Simulation summary

monoclinic Na2Si2O5 in P2_1/c, at T = 600 K by r²SCAN → cubic forces at classical thermal displacements percent of harmonic 20, four phonon percent of heat carrying phonons scattering 19, tunnelling percent of conductivity 35
La2CoGeO6 in P21/c, at 600 K by r²SCAN+U → cubic forces at classical thermal displacements percent of harmonic 20, four phonon percent of heat carrying phonons scattering 10, tunnelling percent of conductivity 28
inverse spinel NiAl2O4 in P4_122, at T = 600 K by r²SCAN+U → cubic forces at classical thermal displacements percent of harmonic 19, four phonon percent of heat carrying phonons scattering 4, tunnelling percent of conductivity 7
baddeleyite-type NbON, at T = 600 K by r²SCAN → cubic forces at classical thermal displacements percent of harmonic 16, four phonon percent of heat carrying phonons scattering 5, tunnelling percent of conductivity 8
rhombohedral Ca3SF3 in R-3, at T = 300 K by r²SCAN → cubic forces at classical thermal displacements percent of harmonic 20, four phonon percent of heat carrying phonons scattering 8, tunnelling percent of conductivity 12
orthorhombic BaLa2S4 in Pnma, at T = 300 K by r²SCAN+rVV10 → cubic forces at classical thermal displacements percent of harmonic 18, four phonon percent of heat carrying phonons scattering 6, tunnelling percent of conductivity 11
In2O3 in Pbca, at 300 K by r²SCAN → cubic forces at classical thermal displacements percent of harmonic 16, four phonon percent of heat carrying phonons scattering 3, tunnelling percent of conductivity 7
tetragonal SrCaCr2O8 in I-4m2, at T = 300 K by r²SCAN → cubic forces at classical thermal displacements percent of harmonic 14
cubic Ca4P6N12S in I-43m, at T = 300 K by r²SCAN → cubic forces at classical thermal displacements percent of harmonic 12, four phonon percent of heat carrying phonons scattering 15, tunnelling percent of conductivity 13
cubic TaMnFeGe in F-43m, at T = 600 K by r²SCAN → cubic forces at classical thermal displacements percent of harmonic 14, four phonon percent of heat carrying phonons scattering 7, tunnelling percent of conductivity 1
rhombohedral CaAl2O(BO3)2 in R-3c, at T = 600 K by r²SCAN → cubic forces at classical thermal displacements percent of harmonic 19, four phonon percent of heat carrying phonons scattering 39, tunnelling percent of conductivity 36
trigonal ZnS in P3m1, at T = 600 K by r²SCAN → cubic forces at classical thermal displacements percent of harmonic 29, four phonon percent of heat carrying phonons scattering 32, tunnelling percent of conductivity 4
tetragonal Sr2YMn3O8 in P4/mmm, at T = 300 K by r²SCAN+U → cubic forces at classical thermal displacements percent of harmonic 17, four phonon percent of heat carrying phonons scattering 7, tunnelling percent of conductivity 14
monoclinic P2S7 in P2_1/c, at T = 300 K by r²SCAN+rVV10 → cubic forces at classical thermal displacements percent of harmonic 16, four phonon percent of heat carrying phonons scattering 15, tunnelling percent of conductivity 19
orthorhombic VO in Pmmn, at T = 600 K by r²SCAN+U → cubic forces at classical thermal displacements percent of harmonic 23, four phonon percent of heat carrying phonons scattering 12, tunnelling percent of conductivity 1
tetragonal ZnRuSbO6 in P4_2nm, at T = 600 K by r²SCAN → cubic forces at classical thermal displacements percent of harmonic 20, four phonon percent of heat carrying phonons scattering 10, tunnelling percent of conductivity 11